{"formula": "Ba2RhO4", "sg": "I4/mmm, tetragonal", "xc": "r²SCAN, from the optical spectrum", "ħω_p (Drude) [eV]": 2.60}
{"formula": "YCBr", "sg": "C2/m, monoclinic", "case": "wavelength: 633, thickness: 10", "xc": "PBEsol, from the optical spectrum", "ħω_p (Drude) [eV]": 3.71}